Calculated properties

formula, space group, method, electric field gradient asymmetry η at the bismuth nucleus
hexagonal Sc6PtBi2, P-62m, DFT-r2SCAN, 0.00